First-principles data

Calculations on orthorhombic Y$_2$BiPa$_3$O$_{12}$ (Cmmm, no. 65) with DFT-r2SCAN yield a unit cell volume of 472.3 Å³ and a number of atoms in the cell of 36. Calculations on tetragonal K$_2$MgZnAs$_2$ (P$\bar{4}$m2, no. 115) with HSE06+D3 yield a unit cell volume of 141.7 Å³ and a number of formula units Z of 1. Calculations on monoclinic Cu$_4$Zn$_2$SiGeS$_8$ (C2, no. 5) with DFT-PBEsol yield a volume of the unit cell of 572.7 Å³ and a number of formula units Z of 2. With rigid-ion Morse (force field), we obtain for trigonal ZrGe$_2$O$_6$ (P$\bar{3}$1m, no. 162) a cell volume V (Z = 1) of 94.02 Å³. With DFT-r2SCAN, we obtain for triclinic Mn$_6$Fe$_7$ (P$\bar{1}$, no. 2) a conventional cell volume of 165.0 Å³ and a number of atoms in the cell of 13. Calculations on Zn2HgSTe2 (P3m1) with DFT-r2SCAN yield a unit cell volume (Z = 1) of 166.2 Å³. With DFT-PBEsol, we obtain for ZrSiO4 (P63mc) a unit cell volume of 280.3 Å³ and a number of atoms in the cell of 12. Calculations on tetragonal AgCd$_2$GaO$_4$ (I$\bar{4}$2m, no. 121) with DFT-r2SCAN yield a volume of the unit cell of 237.4 Å³, a number of formula units Z of 2 and a volume per atom of 14.84 Å³.